{"compound": "Pt7Cu4", "space_group": "P-1", "system": "(010) surface, 13.8 Å film", "method": "HSE06 hybrid DFT", "remark": "doubtful: it includes the strain energy of another functional's geometry", "surface energy [J/m²]": 1.94}
{"compound": "KSbO3-type Bi3Ru3O11", "system": "(110) surface plane", "method": "r2SCAN meta-GGA", "surface energy [J/m²]": 1.05}
{"compound": "Ca2MgO3", "space_group": "Immm", "system": "(001) surface, 4.9 Å film", "method": "HSEsol", "remark": "doubtful: it includes the strain energy of another functional's geometry", "surface energy [J/m²]": 1.75}
{"compound": "Br32 Hg1 Li8 Sn11", "space_group": "C2/m", "system": "(20-1) surface plane", "method": "r2SCAN meta-GGA", "surface energy [J/m²]": 0.10}
{"compound": "Be1 Cu2 Ge1 Te4", "space_group": "I-4", "system": "(110) surface plane", "method": "r2SCAN+rVV10", "surface energy [J/m²]": 0.59}
{"compound": "B2 IrAl", "system": "(210) surface plane", "method": "r2SCAN meta-GGA", "surface energy [J/m²]": 2.38}
{"compound": "As4 Cu2 Sr3 Zn2", "space_group": "P-3m1", "system": "(10-11) surface plane, outermost layer Sr (out of SrAs), subsurface Cu, As (out of SrAs) and As", "method": "r2SCAN meta-GGA", "surface energy [J/m²]": 0.91}
{"compound": "B4 Hf1 V1", "space_group": "P6/mmm", "system": "(10-12) surface plane", "method": "r2SCAN meta-GGA", "surface energy [J/m²]": 2.48}
{"compound": "Ag6 Au5 Cu1", "space_group": "Immm", "system": "(001) surface plane, film 18.1 angstroms in thickness", "method": "rev-vdW-DF2", "remark": "doubtful: it includes the strain energy of another functional's geometry", "surface energy [J/m²]": 1.16}
{"compound": "Li2 Ni1 Si1", "space_group": "F-43m", "system": "(111) surface plane, nonmagnetic calculation", "method": "DFT (PBEsol)", "surface energy [J/m²]": 0.88}
{"compound": "NaCl-type neodymium monobismuthide", "system": "(111) surface plane, outermost layer half a layer of Bi, subsurface Nd", "method": "r2SCAN+rVV10", "surface energy [J/m²]": 1.44}
{"compound": "cobalt monosilicide", "space_group": "Pnma", "system": "(010) surface plane", "method": "r2SCAN meta-GGA", "surface energy [J/m²]": 2.30}
{"compound": "O1 Ti6", "space_group": "P-31c", "system": "(2-1-12) surface plane", "method": "r2SCAN meta-GGA", "surface energy [J/m²]": 2.29}
{"compound": "delafossite platinum cobalt oxide", "system": "(10-11) surface plane, nonmagnetic calculation", "method": "r2SCAN meta-GGA", "surface energy [J/m²]": 2.24}
{"compound": "Hg3ZnTe4", "space_group": "R3m", "system": "(11-20) surface, 9.1 Å film", "method": "PET-OMAD-S+D3(BJ) (machine-learned potential)", "surface energy [J/m²]": 0.39}
{"compound": "palladium monoselenide", "space_group": "P4_2/m", "system": "(111) surface plane", "method": "r2SCAN meta-GGA", "surface energy [J/m²]": 0.76}